[r2SCAN+rVV10] La3SnSb (space group Cmmm): hull distance = 21 meV/atom, crystal binding energy relative to isolated atoms = 4.85 eV atom⁻¹, density of states at the Fermi level = 0.35 per eV per atom, γ_band = 4.20 mJ/(mol K²), volumetric mass density = 6.59 g cm⁻³, energy of formation including the spin-orbit interaction = -1.062 eV atom⁻¹
[r2SCAN meta-GGA] ErPtAs (space group P63/mmc, no. 194) (remark: 4f levels left out): hull distance = 14 meV/atom, density of states at the Fermi level = 0.21 per eV per atom, γ_band = 1.47 mJ/(mol K²), volumetric mass density = 12.34 g cm⁻³, energy of formation including the spin-orbit interaction = -1.344 eV atom⁻¹
[r2SCAN meta-GGA] Y4AgZn3 (space group R-3m, no. 166): hull distance = 4 meV/atom, crystal binding energy relative to isolated atoms = 3.34 eV atom⁻¹, density of states at the Fermi level = 0.76 per eV per atom, γ_band = 14.32 mJ/(mol K²), volumetric mass density = 5.97 g cm⁻³
[r2SCAN meta-GGA] Li4Mn3HfS8 (space group R-3m, no. 166): hull distance = 28 meV/atom, crystal binding energy relative to isolated atoms = 4.22 eV atom⁻¹, density of states at the Fermi level = 0.32 per eV per atom, γ_band = 12.0 mJ/(mol K²), volumetric mass density = 3.83 g cm⁻³, energy of formation including the spin-orbit interaction = -1.346 eV atom⁻¹
[r2SCAN meta-GGA] La3Rh2Pd2Sn4 (space group Immm, no. 71): hull distance = 39 meV/atom, crystal binding energy relative to isolated atoms = 4.88 eV atom⁻¹, density of states at the Fermi level = 0.50 per eV per atom, γ_band = 13.0 mJ/(mol K²), volumetric mass density = 8.19 g cm⁻³, energy of formation including the spin-orbit interaction = -0.882 eV atom⁻¹
[r2SCAN meta-GGA] Fe2Ni5Cu (space group I4/mmm): hull distance = 35 meV/atom, crystal binding energy relative to isolated atoms = 4.64 eV atom⁻¹, density of states at the Fermi level = 0.46 per eV per atom, γ_band = 8.72 mJ/(mol K²), volumetric mass density = 8.86 g cm⁻³
[r2SCAN meta-GGA] Ti2RhIn (space group P4/mmm, no. 123): hull distance = 49 meV/atom, crystal binding energy relative to isolated atoms = 4.82 eV atom⁻¹, density of states at the Fermi level = 0.93 per eV per atom, γ_band = 8.76 mJ/(mol K²), volumetric mass density = 7.64 g cm⁻³
[r2SCAN meta-GGA] MgPtSn2 (space group Cmcm, no. 63): hull distance = 138 meV/atom, crystal binding energy relative to isolated atoms = 3.89 eV atom⁻¹, density of states at the Fermi level = 0.29 per eV per atom, γ_band = 2.76 mJ/(mol K²), volumetric mass density = 8.86 g cm⁻³, energy of formation including the spin-orbit interaction = -0.393 eV atom⁻¹
[r2SCAN meta-GGA] Ta3MnRu2 (space group Cmmm): hull distance = 62 meV/atom, crystal binding energy relative to isolated atoms = 6.89 eV atom⁻¹, density of states at the Fermi level = 0.74 per eV per atom, γ_band = 10.44 mJ/(mol K²), volumetric mass density = 14.53 g cm⁻³, energy of formation including the spin-orbit interaction = -0.291 eV atom⁻¹
[r2SCAN meta-GGA] Cu2ScS3 (space group Cmmm): hull distance = 104 meV/atom, crystal binding energy relative to isolated atoms = 4.44 eV atom⁻¹, density of states at the Fermi level = 0.41 per eV per atom, γ_band = 5.76 mJ/(mol K²), volumetric mass density = 4.21 g cm⁻³
[r2SCAN meta-GGA] Cu2Ag5 (space group C2/m): hull distance = 64 meV/atom, crystal binding energy relative to isolated atoms = 3.10 eV atom⁻¹, density of states at the Fermi level = 0.27 per eV per atom, γ_band = 4.55 mJ/(mol K²), volumetric mass density = 10.11 g cm⁻³
[r2SCAN meta-GGA] YNi2In3 (space group P6/mmm, no. 191): hull distance = 142 meV/atom, crystal binding energy relative to isolated atoms = 3.73 eV atom⁻¹, density of states at the Fermi level = 0.51 per eV per atom, γ_band = 7.26 mJ/(mol K²), volumetric mass density = 7.83 g cm⁻³
[r2SCAN meta-GGA] YPt2CuAl (space group I-4m2, no. 119): hull distance = 86 meV/atom, crystal binding energy relative to isolated atoms = 5.53 eV atom⁻¹, density of states at the Fermi level = 0.40 per eV per atom, γ_band = 4.75 mJ/(mol K²), volumetric mass density = 10.68 g cm⁻³, energy of formation including the spin-orbit interaction = -0.916 eV atom⁻¹
[r2SCAN meta-GGA] CrMn2Pt9 (space group P4/mmm): hull distance = 3 meV/atom, crystal binding energy relative to isolated atoms = 5.54 eV atom⁻¹, density of states at the Fermi level = 0.93 per eV per atom, γ_band = 26.4 mJ/(mol K²), volumetric mass density = 17.84 g cm⁻³, energy of formation including the spin-orbit interaction = -0.432 eV atom⁻¹
[r2SCAN meta-GGA] Ba2Pd6GaSn (space group C2/m): hull distance = 45 meV/atom, crystal binding energy relative to isolated atoms = 4.12 eV atom⁻¹, density of states at the Fermi level = 0.35 per eV per atom, γ_band = 8.2 mJ/(mol K²), volumetric mass density = 7.97 g cm⁻³, energy of formation including the spin-orbit interaction = -0.641 eV atom⁻¹
[r2SCAN meta-GGA] Pd3In2As (space group Cmcm, no. 63): hull distance = 34 meV/atom, crystal binding energy relative to isolated atoms = 3.82 eV atom⁻¹, density of states at the Fermi level = 0.48 per eV per atom, γ_band = 6.78 mJ/(mol K²), volumetric mass density = 9.17 g cm⁻³
[r2SCAN meta-GGA] ScMg2Ag8 (space group C2/m, no. 12): hull distance = 24 meV/atom, crystal binding energy relative to isolated atoms = 2.91 eV atom⁻¹, density of states at the Fermi level = 0.31 per eV per atom, γ_band = 8.1 mJ/(mol K²), volumetric mass density = 8.15 g cm⁻³
[r2SCAN meta-GGA] Ba2CuAl (space group Amm2, no. 38): hull distance = 80 meV/atom, crystal binding energy relative to isolated atoms = 2.99 eV atom⁻¹, density of states at the Fermi level = 0.69 per eV per atom, γ_band = 6.52 mJ/(mol K²), volumetric mass density = 4.41 g cm⁻³
[r2SCAN meta-GGA] Rh4Sn3Si (space group Pm): hull distance = 77 meV/atom, crystal binding energy relative to isolated atoms = 5.04 eV atom⁻¹, density of states at the Fermi level = 0.38 per eV per atom, γ_band = 7.20 mJ/(mol K²), volumetric mass density = 9.37 g cm⁻³, energy of formation including the spin-orbit interaction = -0.513 eV atom⁻¹
[r2SCAN+rVV10] As4Te3 (space group R-3m, no. 166): hull distance = 51 meV/atom, crystal binding energy relative to isolated atoms = 2.78 eV atom⁻¹, density of states at the Fermi level = 0.05 per eV per atom, γ_band = 0.84 mJ/(mol K²), volumetric mass density = 6.30 g cm⁻³, energy of formation including the spin-orbit interaction = 0.048 eV atom⁻¹
[r2SCAN+rVV10] La6TeBr8 (space group R-3, no. 148): hull distance = 69 meV/atom, crystal binding energy relative to isolated atoms = 4.50 eV atom⁻¹, density of states at the Fermi level = 0.50 per eV per atom, γ_band = 17.5 mJ/(mol K²), volumetric mass density = 5.47 g cm⁻³, energy of formation including the spin-orbit interaction = -1.848 eV atom⁻¹
[r2SCAN+rVV10] AgPd3Te6 (space group R3): hull distance = 105 meV/atom, crystal binding energy relative to isolated atoms = 3.36 eV atom⁻¹, density of states at the Fermi level = 0.49 per eV per atom, γ_band = 11.5 mJ/(mol K²), volumetric mass density = 7.89 g cm⁻³, energy of formation including the spin-orbit interaction = -0.208 eV atom⁻¹
[r2SCAN meta-GGA] Zr2Pt9Zn (space group P4/mmm, no. 123): hull distance = 0.0 meV/atom, crystal binding energy relative to isolated atoms = 6.23 eV atom⁻¹, density of states at the Fermi level = 0.55 per eV per atom, γ_band = 15.6 mJ/(mol K²), volumetric mass density = 17.59 g cm⁻³, energy of formation including the spin-orbit interaction = -0.863 eV atom⁻¹
[r2SCAN meta-GGA] Fe5Co3 (space group P4/mmm): hull distance = 0.0 meV/atom, crystal binding energy relative to isolated atoms = 4.87 eV atom⁻¹, density of states at the Fermi level = 0.28 per eV per atom, γ_band = 5.36 mJ/(mol K²), volumetric mass density = 8.29 g cm⁻³